Calculated properties

La$_{2}$MgVO$_{6}$ (space group P2$_{1}$/c); r²SCAN+U; bulk elastic modulus: 156 GPa
Ag5Ge (space group R32); r2SCAN; bulk elastic modulus: 99 GPa
Sr2Pd3Cu (space group R-3m); r2SCAN; bulk elastic modulus: 84 GPa
Mg$_{3}$Y$_{3}$Rh$_{2}$Zn (space group P$\bar{6}$2m); PET-OMAD-S (machine-learned potential); bulk elastic modulus: 73 GPa
InSb$_{2}$Te$_{4}$ (space group R$\bar{3}$m); r²SCAN+rVV10; bulk elastic modulus: 34 GPa
γ-TiAl (space group P4/mmm); r2SCAN; bulk elastic modulus: 115 GPa [measured: TiAl (γ, P4/mmm): bulk modulus = 111 GPa]
SiC (space group Cmc21); r2SCAN; bulk elastic modulus: 223 GPa [measured: SiC (β (cubic), F-43m): bulk modulus = 224 GPa]
SrPdBi (space group Pnma); r²SCAN+rVV10; bulk elastic modulus: 62 GPa
ZrSe$_{5}$ (space group Cmcm); PET-OMAD-S+D3(BJ) (machine-learned potential); bulk elastic modulus: 38 GPa
Hf$_{6}$Si$_{2}$P (space group P$\bar{6}$2m); r2SCAN; bulk elastic modulus: 151 GPa
LaAg2O4 (space group C2/c); r2SCAN; bulk elastic modulus: 134 GPa
Gd$_{2}$RuGa$_{4}$Sn$_{2}$ (space group I4/mmm); r2SCAN; bulk elastic modulus: 80 GPa
ZnLuGaSe$_{2}$STe (space group P1); HSE06; bulk elastic modulus: 26 GPa
YNb2O5N (space group P1); r2SCAN; bulk elastic modulus: 153 GPa
ordered MgSiAs$_{1.5}$P$_{0.5}$ (space group C2); PBEsol; bulk elastic modulus: 66 GPa
MgTi$_{2}$S$_{4}$ (space group C2/m); r2SCAN; bulk elastic modulus: 73 GPa
Pd8Al2Ge (space group C2/m); r2SCAN; bulk elastic modulus: 122 GPa
InGa$_{2}$BSb$_{4}$ (space group P$\bar{4}$m2); MACE-MPA-0 (machine-learned potential); bulk elastic modulus: 52 GPa
Ca$_{2}$Pt$_{2}$Ag (space group Immm); r2SCAN; bulk elastic modulus: 86 GPa
AcSCl (space group Pbca); r²SCAN+rVV10; bulk elastic modulus: 49 GPa
ordered Hf$_{0.2}$Ti$_{0.8}$Se$_{2}$ (space group P$\bar{3}$m1); r²SCAN+rVV10; bulk elastic modulus: 36 GPa
Ca$_{2}$YO$_{3}$ (space group P$\bar{3}$m1); r2SCAN; bulk elastic modulus: 131 GPa
Rh$_{4}$Ni$_{2}$In$_{2}$BC (space group I4/mmm); HSE06; bulk elastic modulus: 217 GPa
ScZrNb$_{3}$C$_{3}$N$_{2}$ (space group R3m); r2SCAN; bulk elastic modulus: 276 GPa